Calculated properties

Within r2SCAN, Fe3RhAl4 intermetallic [P4/mmm, No. 123] is found to have a unit-cell volume of 101.8 Å³ and a number of atoms in the cell of 8.

Within r2SCAN, CaRh2GaSn intermetallic [P4/nmm, No. 129] is found to have a volume of the conventional unit cell of 197.2 Å³, a number of formula units Z of 2 and a volume per atom of 19.72 Å³.

Within rigid-ion Morse (force field), the strontium zirconium titanium oxide Sr3ZrTi2O9 [P-3m1, No. 164] is found to have a cell volume (Z = 1) of 191.9 Å³.

AgAl intermetallic [I4_1/amd, No. 141] was studied in r2SCAN, where its conventional cell volume equals 132.1 Å³ and its number of formula units Z equals 4.

Ge3C [P3m1, No. 156] was studied in PBE, where its unit cell volume equals 143.2 Å³ and its number of atoms in the cell equals 8.

Within r²SCAN+rVV10, Sr3GeI2 [C2/m] is found to have a cell volume V of 908.4 Å³, a number of atoms in the cell of 24 and a volume per atom of 37.85 Å³.

AgPb2SbTe4 [Cmmm] was studied in PBE, where its unit cell volume (Z = 2) equals 516.6 Å³.

Within r2SCAN, Sc6C2O2N [C2/m, No. 12] is found to have a conventional cell volume (22 atoms) of 286.0 Å³.

m-hafnia was studied in PBE, where its cell volume equals 140.0 Å³ and its number of formula units Z equals 4.

NaIrS2 [P-3m1] was studied in vdW-DF-cx, where its unit cell volume equals 72.25 Å³ and its number of atoms in the cell equals 4.

CsCuOsBr6 [P312] was studied in r²SCAN+rVV10, where its cell volume V (9 atoms) equals 304.1 Å³.

the cadmium mercury zinc sulfide CdHgZn2S4 [R3m, No. 160] was studied in HSE06, where its cell volume V (hexagonal axes) equals 546.2 Å³, its number of formula units Z equals 3 and its volume per atom equals 22.76 Å³.

SnBe2GeP2As2 [C2, No. 5] was studied in LDA, where its cell volume equals 308.0 Å³ and its number of formula units Z equals 2.

Within PBEsol, GeSi3 [P-4m2, No. 115] is found to have a volume of the unit cell of 82.43 Å³ and a number of formula units Z of 1.

MoWP2As2 [Cm, No. 8] was studied in r2SCAN, where its volume of the unit cell equals 191.2 Å³ and its number of formula units Z equals 2.

Sc2Lu2Si2C [I4/mmm, No. 139] was studied in r2SCAN, where its volume of the unit cell (Z = 2) equals 275.5 Å³ and its volume per atom equals 19.68 Å³.

zinc tin phosphide [P-4m2, No. 115] was studied in r²SCAN+rVV10, where its unit cell volume (4 atoms) equals 89.36 Å³ and its volume per atom equals 22.34 Å³.

SnSi2Ge4C [Pm, No. 6] was studied in GFN1-xTB (tight binding), where its volume of the unit cell equals 169.7 Å³ and its number of atoms in the cell equals 8.

Ba2NCl [R-3m, No. 166] was studied in HSEsol, where its volume of the conventional unit cell (hexagonal axes) equals 320.9 Å³ and its number of formula units Z equals 3.

Within r2SCAN, HfGe4SiN8 [R3m, No. 160] is found to have a volume of the conventional unit cell (hexagonal axes, Z = 3) of 432.0 Å³.

Within r²SCAN+D3(BJ), beta-bismuth monoiodide is found to have a unit cell volume (16 atoms) of 654.1 Å³ and a volume per atom of 40.88 Å³.

Within r2SCAN, Nb6Mo5Rh [Immm] is found to have a unit-cell volume (24 atoms) of 397.0 Å³.

Within HSE06, the copper zinc indium selenide Cu2ZnIn2Se5 [C222_1, No. 20] is found to have a volume of the conventional unit cell of 981.2 Å³ and a number of formula units Z of 4.

zirconium(IV) chloride [I-42m, No. 121] was studied in SevenNet-l3i5+D3(BJ) (machine-learned potential), where its unit cell volume equals 324.3 Å³ and its number of formula units Z equals 2.

Within r2SCAN, Ba4SrZn5 intermetallic [P4/mmm, No. 123] is found to have a volume of the unit cell (10 atoms) of 329.4 Å³.

Pb8Se3Te5 [P2/m, No. 10] was studied in PET-MAD-S 1.6 (machine-learned potential), where its cell volume V (16 atoms) equals 529.5 Å³.

BaPb2 intermetallic [Pnma, No. 62] was studied in HISS, where its unit cell volume equals 929.2 Å³ and its number of atoms in the cell equals 24.

Al2CN [P-3m1, No. 164] was studied in r2SCAN, where its volume of the unit cell equals 84.96 Å³ and its number of atoms in the cell equals 8.

Within PBEsol, YBiS [P4/nmm] is found to have a cell volume of 148.3 Å³ and a number of atoms in the cell of 6.

NiGaSn intermetallic [F-43m, No. 216] was studied in MS-B86bl, where its unit-cell volume equals 206.9 Å³ and its number of formula units Z equals 4.

Within PET-MAD-S 1.6 (machine-learned potential), TlGaCl5F [P1] is found to have a unit cell volume of 177.0 Å³ and a number of formula units Z of 1.

Within r2SCAN, MgHgSeTe [P3m1] is found to have a cell volume of 125.7 Å³ and a number of atoms in the cell of 4.